Calculated properties

Formula & Space group & Theory & Result \\
\hline
ZnGa$_{2}$TiN$_{4}$ & Pc, No. 7 & r²SCAN & volume of the conventional unit cell (Z = 2) 186.9 Å³; volume per atom 11.68 Å³ \\
Fe$_{2}$Pd$_{2}$Ni$_{5}$ & C2/m, No. 12 & GGA-PBEsol & conventional cell volume 209.5 Å³; number of atoms in the cell 18 \\
Pd3GeSb2 & Pnma & r²SCAN & cell volume V (24 atoms) 465.1 Å³; volume per atom 19.38 Å³ \\
CsMg$_{4}$SbBi$_{2}$ & P4/mmm, No. 123 & r²SCAN+D3(BJ)-ATM & unit-cell volume 259.7 Å³; number of formula units Z 1; volume per atom 32.47 Å³ \\
Eu$_{4}$GeSTe$_{4}$ & I4mm, No. 107 & r²SCAN & unit cell volume 647.8 Å³; number of atoms in the cell 20; volume per atom 32.39 Å³ \\
Ru5AuGa6 & Immm & r²SCAN & cell volume (Z = 2) 331.8 Å³ \\
Sc$_{2}$CBr$_{2}$ & R-3m, No. 166 & r²SCAN+rVV10 & volume of the conventional unit cell (hexagonal axes, Z = 3) 297.9 Å³ \\
ZrTiO4 & P-3m1 & PBE+D3(BJ) & unit cell volume (6 atoms) 77.46 Å³ \\
double perovskite Sr$_{2}$YOsO$_{6}$ & - & r²SCAN & cell volume 275.6 Å³; number of formula units Z 2; volume per atom 13.78 Å³ \\
Nb$_{8}$AsP$_{7}$ & Cmm2, No. 35 & N12 & cell volume (32 atoms) 490.8 Å³ \\
CdZnS$_{2}$ & R3m, No. 160 & GGA-PBEsol & volume of the unit cell (hexagonal axes) 262.2 Å³; number of formula units Z 3 \\
In7P3As3Sb & R3m & GGA-PBEsol & volume of the conventional unit cell (hexagonal axes, 42 atoms) 1169 Å³ \\
Sr$_{2}$LuO$_{2}$(BO$_{3}$) & Pm, No. 6 & HSE06 & unit cell volume (9 atoms) 130.0 Å³ \\
Y$_{6}$AlGaSe$_{4}$ & C2/m, No. 12 & PET-MAD-S 1.6 (machine-learned potential) & conventional cell volume 608.7 Å³; number of atoms in the cell 24 \\
olivine-type CaMgGeO$_{4}$ & - & r²SCAN & unit-cell volume (28 atoms) 358.1 Å³; volume per atom 12.79 Å³ \\
Ga$_{4}$Al$_{3}$N$_{3}$As$_{4}$ & Imm2, No. 44 & SevenNet-0 (machine-learned potential) & conventional cell volume (28 atoms) 492.8 Å³ \\
Cd$_{5}$STe$_{4}$ & R3m, No. 160 & LDA & unit-cell volume (hexagonal axes) 936.2 Å³; number of formula units Z 3 \\
Zr$_{6}$CN$_{5}$ & Cmmm, No. 65 & GGA-PBEsol & unit cell volume 286.6 Å³; number of formula units Z 2 \\
K2MnInBr6 & P-1 & r²SCAN+U+rVV10 & volume of the unit cell 1244 Å³; number of atoms in the cell 40 \\
Zr2Ru3NiSi3 & Amm2 & HSE06 & unit cell volume (Z = 2) 263.4 Å³ \\
orthorhombic GeS & Pnma, No. 62 & r²SCAN+D4 & unit cell volume 168.2 Å³; number of formula units Z 4; volume per atom 21.02 Å³ \\
KLiFe$_{2}$Si$_{4}$O$_{12}$ & C2, No. 5 & r²SCAN+U & cell volume 441.2 Å³; number of formula units Z 2 \\
Y6ScInN8 & P2/m & r²SCAN & conventional cell volume 224.2 Å³; number of formula units Z 1 \\
CrSn$_{2}$O$_{6}$ & P4$_{2}$/mnm, No. 136 & r²SCAN & conventional cell volume (Z = 2) 202.5 Å³; volume per atom 11.25 Å³ \\
Os & P6$_{3}$/mmc, No. 194 & PBEsol, at 300 K with vibrations, on the crystal relaxed again in that & cell volume 27.92 Å³; number of atoms in the cell 2 \\
Hg$_{5}$S$_{3}$SeTe & R3m, No. 160 & r²SCAN & cell volume V (hexagonal axes, 30 atoms) 691.7 Å³; volume per atom 23.06 Å³ \\
ScGaAlN$_{3}$ & I4mm, No. 107 & r²SCAN & unit-cell volume 118.1 Å³; number of atoms in the cell 12 \\
MgAs$_{2}$ & Cmce, No. 64 & SevenNet-l3i5 (machine-learned potential) & unit cell volume 801.4 Å³; number of formula units Z 12 \\
Cu$_{2}$SnS$_{2}$Te & Imm2, No. 44 & GGA-PBEsol & cell volume V 264.0 Å³; number of formula units Z 2 \\
Fe$_{2}$C & Pnnm, No. 58 & GGA-PBEsol & unit cell volume 54.64 Å³; number of atoms in the cell 6 \\
CO2 & C2/c & GGA-PBEsol & unit-cell volume (Z = 8) 185.0 Å³ \\
In$_{3}$Al$_{2}$N$_{5}$ & R-3m, No. 166 & GGA-PBEsol & cell volume (hexagonal axes) 325.6 Å³; number of formula units Z 3 \\